DFT results

Q: What does r²SCAN with independent particles and HSE06's gap give for Ba2SiB2F14 [No. 1] (gap: HSE06, wavelength: 258, thickness: 500)?
A: The polarization-dependent absorption edge shift is 0.23 eV, the linear absorption coefficient at a wavelength of 258 nm is 0.00 per μm, the maximum theoretical power conversion efficiency (PCE) of a solar absorber layer 500 nm thick is 0.0 %, the electronic contribution to the relative permittivity at the independent-particle level is 2.06 and the V-number is 130.0.

Task: estimate the r²SCAN+rVV10 with independent particles and HSE06's gap result for SnCdAg2Te3S [No. 8].
Answer: polarization-dependent absorption edge shift 0.26 eV, electronic contribution to the relative permittivity at the independent-particle level 9.50, maximum theoretical power conversion efficiency (PCE) of a solar absorber layer 500 nm thick 20.6 % and linear absorption coefficient at a wavelength of 589 nm 18.04 per μm

Task: estimate the r²SCAN with independent particles and HSE06's gap result for GaCdSbTe [No. 31] (gap: HSE06, wavelength: 589, thickness: 500).
Answer: polarization-dependent absorption edge shift 0.16 eV, linear absorption coefficient at a wavelength of 589 nm 13.66 per μm, maximum theoretical power conversion efficiency (PCE) of a solar absorber layer 500 nm thick 27.0 % and electronic contribution to the relative permittivity at the independent-particle level 10.35